Calculated properties

Q: What does SevenNet-0 (machine-learned potential) give for Na2TaNbO6 in Pmm2?
A: The cell volume is 128.8 Å³ and the number of formula units Z is 1.

Task: estimate the r²SCAN result for hexagonal ordered Ga0.6Al0.4N in P-6m2, no. 187.
Answer: cell volume 120.1 Å³, number of atoms in the cell 10 and volume per atom 12.01 Å³

Q: What does r²SCAN give for hexagonal InBO3 in P-62c, no. 190?
A: The cell volume is 225.0 Å³, the number of atoms in the cell is 20 and the volume per atom is 11.25 Å³.

Q: What does rVV10 give for BiSbSeTe2 in P2/m?
A: The cell volume (Z = 2) is 331.4 Å³ and the volume per atom is 33.14 Å³.

Task: estimate the r²SCAN result for Y4Ni3Ge in Pm.
Answer: cell volume (Z = 1) 167.5 Å³

Q: What does r²SCAN give for rhombohedral B2Se3 in R32, no. 155?
A: The cell volume (hexagonal axes) is 1459 Å³ and the number of atoms in the cell is 45.

Task: estimate the MACE-MPA-0 (machine-learned potential) result for orthorhombic ordered Zr0.5Ti0.5O2 in Cmmm, no. 65.
Answer: cell volume (12 atoms) 143.8 Å³

Q: What does PBEsol give for trigonal TiMo2RuN4 in P-3m1, no. 164?
A: The cell volume is 77.41 Å³, the number of formula units Z is 1 and the volume per atom is 9.676 Å³.

Task: estimate the r²SCAN result for tetragonal NaYAsBr in P4/mmm, no. 123.
Answer: cell volume (Z = 5) 506.2 Å³ and volume per atom 25.31 Å³

Task: estimate the PBEsol result for orthorhombic Mg2In2IBr3Cl2 in Fmmm, no. 69.
Answer: cell volume 1126 Å³, number of formula units Z 4 and volume per atom 28.16 Å³

Task: estimate the r2SCAN+D4 result for monoclinic CuF2.
Answer: cell volume 68.22 Å³ and number of atoms in the cell 6

Task: estimate the MACE-MPA-0 (machine-learned potential) result for tetragonal MnCu2Sn in I4/mmm, no. 139 (remark: not the ground state).
Answer: cell volume (8 atoms) 120.5 Å³ and volume per atom 15.06 Å³

Q: What does PBEsol give for cubic ZnCd3Te4 in P-43m, no. 215?
A: The cell volume is 258.0 Å³ and the number of formula units Z is 1.

Q: What does r2SCAN+rVV10 give for Pu2NI3 in C2/m?
A: The cell volume is 753.4 Å³, the number of formula units Z is 4 and the volume per atom is 31.39 Å³.

Q: What does RPBE give for fersmite (CaNb2O6)?
A: The cell volume (Z = 4) is 486.4 Å³.

Q: What does MACE-MPA-0 (machine-learned potential) give for Yb2Ni4As3P in Amm2?
A: The cell volume is 313.8 Å³, the number of formula units Z is 2 and the volume per atom is 15.69 Å³.

Q: What does PBEsol give for tetragonal TaRu2Cu in I-4m2, no. 119?
A: The cell volume is 111.1 Å³ and the number of formula units Z is 2.

Q: What does r2SCAN+D3(BJ) give for monoclinic HBr3 in P2_1/m, no. 11?
A: The cell volume is 227.3 Å³ and the number of atoms in the cell is 8.

Q: What does PBEsol give for YbFe2O4 in R-3m (remark: doubtful)?
A: The cell volume (hexagonal axes) is 249.4 Å³, the number of formula units Z is 3 and the volume per atom is 11.88 Å³.

Task: estimate the r2SCAN+rVV10 result for trigonal (SF3)(BF4) in P3, no. 143.
Answer: cell volume 119.6 Å³ and number of formula units Z 1

Q: What does PBE give for L21 CeCu2In?
A: The cell volume (16 atoms) is 308.8 Å³.

Q: What does HSE06 give for orthorhombic Sc3ZnO in Cmcm, no. 63?
A: The cell volume is 335.0 Å³ and the number of formula units Z is 4.

Q: What does PBEsol give for Ag2TiS2Te in Cmc21?
A: The cell volume (Z = 4) is 579.6 Å³.

Task: estimate the PBEsol result for hcp Li in P6_3/mmc, no. 194.
Answer: cell volume 40.49 Å³ and number of atoms in the cell 2

Task: estimate the r²SCAN result for tetragonal NiZn3 in I4/mmm, no. 139.
Answer: cell volume (Z = 2) 100.6 Å³

Task: estimate the BEEF-vdW result for CrNi2Pd in P4/mmm.
Answer: cell volume 50.89 Å³ and number of formula units Z 1

Q: What does r²SCAN give for orthorhombic CaHf3N4 in Cmmm, no. 65?
A: The cell volume is 193.0 Å³ and the number of atoms in the cell is 16.

Q: What does PBEsol give for cubic KNbF6 in Fm-3m, no. 225?
A: The cell volume is 746.1 Å³, the number of atoms in the cell is 32 and the volume per atom is 23.32 Å³.

Q: What does PBE give for tetragonal Re3Ir in I4/mmm, no. 139?
A: The cell volume (Z = 2) is 118.1 Å³.

Q: What does r²SCAN give for orthorhombic Na2CrO4 in Cmcm, no. 63?
A: The cell volume is 376.0 Å³ and the number of formula units Z is 4.

Task: estimate the PET-OMat-S (machine-learned potential) result for rhombohedral Zn5Ga in R32, no. 155.
Answer: cell volume (hexagonal axes, Z = 3) 293.1 Å³

Q: What does PBEsol give for hexagonal MnCo3 in P6_3/mmc, no. 194?
A: The cell volume is 81.52 Å³ and the number of formula units Z is 2.